CdAsCl (space group P21/m)
functional: r2SCAN+rVV10
Vzz(Cd): -14.5 ×10²¹ V/m²
quadrupole asymmetry parameter for cadmium: 0.18
Vzz(As): -19.9 ×10²¹ V/m²
quadrupole asymmetry parameter for arsenic: 0.60
As NQCC (absolute value): 149 MHz
highest As NQR frequency: 79.0 MHz

In2RhMg8 (space group Immm)
functional: r²SCAN
Vzz(Rh): -4.44 ×10²¹ V/m²
quadrupole asymmetry parameter for rhodium: 0.53
Vzz(In): -5.31 ×10²¹ V/m²
quadrupole asymmetry parameter for indium: 0.08
In NQCC (absolute value): 99.2 MHz
highest In NQR frequency: 16.5 MHz

Al4BaO7 (space group Pnma)
functional: r²SCAN
Vzz(Ba): -15.2 ×10²¹ V/m²
quadrupole asymmetry parameter for barium: 0.33
Ba NQCC (absolute value): 86.8 MHz
highest Ba NQR frequency: 44.1 MHz

HfCsCl14 (space group P1)
functional: r2SCAN+rVV10
Vzz(Cs): -4.17 ×10²¹ V/m²
quadrupole asymmetry parameter for cesium: 0.48
Cs NQCC (absolute value): 0.346 MHz
highest Cs NQR frequency: 0.072 MHz
Vzz(Hf): 4.59 ×10²¹ V/m²
quadrupole asymmetry parameter for hafnium: 0.88

LiBa4Bi3O12 (space group Im-3m)
functional: r²SCAN
Vzz(Li): 0.00 ×10²¹ V/m²
Vzz(Ba): -3.22 ×10²¹ V/m²
quadrupole asymmetry parameter for barium: 0.00
Ba NQCC (absolute value): 18.4 MHz
highest Ba NQR frequency: 9.20 MHz
Vzz(Bi): -50.4 ×10²¹ V/m²

Pd2BaTe4 (space group P21/m)
functional: r2SCAN+rVV10
Vzz(Ba): -4.27 ×10²¹ V/m²
quadrupole asymmetry parameter for barium: 0.14
Ba NQCC (absolute value): 24.3 MHz
highest Ba NQR frequency: 12.2 MHz

Ga2AgCuSc4 (space group R-3m)
functional: r²SCAN
Vzz(Cu): 0.35 ×10²¹ V/m²
quadrupole asymmetry parameter for copper: 0.00
Cu NQCC (absolute value): 1.86 MHz
highest Cu NQR frequency: 0.932 MHz
Vzz(Ag): -0.59 ×10²¹ V/m²
quadrupole asymmetry parameter for silver: 0.00

Sn6Pd4Ca (space group I-42m)
functional: r²SCAN
Vzz(Ca): 1.57 ×10²¹ V/m²
quadrupole asymmetry parameter for calcium: 0.00
Ca NQCC (absolute value): 1.54 MHz
highest Ca NQR frequency: 0.331 MHz
Vzz(Pd): 1.75 ×10²¹ V/m²
quadrupole asymmetry parameter for palladium: 0.44